Calculated properties

| Formula | Space group | System | Method | Remark | Result |
|---|---|---|---|---|---|
| AgInSn3 | C2/m | (001)-oriented surface, 5.8 Å thick layer | DFT (r2SCAN) | doubtful | DOS within ~0.2 eV of E_F 0.379 states/eV per atom |
| PtPdNi2SiGe3 | Pm | -2.4% uniaxial strain along [001] | DFT-PBEsol | - | DOS within ~0.2 eV of E_F 0.301 states/eV per atom; ΔE vs. the undeformed cell 3.522 meV per atom; axial stress under uniaxial loading (tensile positive) -3.215 GPa |
| V2Cu | Fmmm | - | hybrid DFT (HSE06) | - | DOS within ~0.2 eV of E_F 0.515 states/eV per atom; ⟨v_F⟩ 4.955 10⁵ m/s |
| V6O | P-31m | on the lattice of Fe6O | SCAN | - | DOS within ~0.2 eV of E_F 1.279 states/eV per atom |
| InSnCu4 | F-43m | on the lattice of InNbCu4 | SCAN | - | DOS within ~0.2 eV of E_F 0.229 states/eV per atom |
| Ti2V3Rh | R-3m | lattice fixed to that of Hf2V3Rh | hybrid DFT (HSE06) | - | DOS within ~0.2 eV of E_F 0.287 states/eV per atom; polycrystalline shear modulus in the Voigt-Reuss-Hill approximation 66.10 GPa; modulus of elasticity (Hill average) 169.8 GPa; elastic stiffness constant C11 202.4 GPa; elastic stiffness constant C12 81.08 GPa; elastic stiffness constant C13 97.07 GPa |
| SrAgO2 | P4/mmm | +1.6% axial strain in the [001] direction | hybrid DFT (HSE06) | - | DOS within ~0.2 eV of E_F 0.124 states/eV per atom; ΔE vs. the undeformed cell 1.543 meV per atom; axial stress under uniaxial loading (tensile positive) 2.123 GPa |
| HfMoS3Te | P3m1 | under an applied pressure of 2 GPa | DFT (LDA) | - | DOS within ~0.2 eV of E_F 0.653 states/eV per atom |
| ZnSc2In | Pmmm | - | DFT-PBEsol | - | DOS within ~0.2 eV of E_F 0.743 states/eV per atom; ⟨v_F⟩ 2.791 10⁵ m/s; polycrystalline shear modulus in the Voigt-Reuss-Hill approximation 42.04 GPa; modulus of elasticity (Hill average) 107.1 GPa; ħω_p (directional average) 3.083 eV; free-carrier plasma energy in the ab plane 3.227 eV |
| TiTaGaAl | Pmmm | - | vdW-DF-cx | - | DOS within ~0.2 eV of E_F 0.561 states/eV per atom; ⟨v_F⟩ 5.053 10⁵ m/s |
| Sc2HfIr2 | P-3m1 | - | DFT-PBEsol | - | DOS within ~0.2 eV of E_F 0.585 states/eV per atom; polycrystalline shear modulus in the Voigt-Reuss-Hill approximation 56.38 GPa; modulus of elasticity (Hill average) 149.8 GPa; elastic stiffness constant C11 227.2 GPa; elastic stiffness constant C12 110.0 GPa; elastic stiffness constant C13 114.2 GPa |
| Ti5Ta | P-62m | - | DFT-PBEsol | - | DOS within ~0.2 eV of E_F 1.491 states/eV per atom |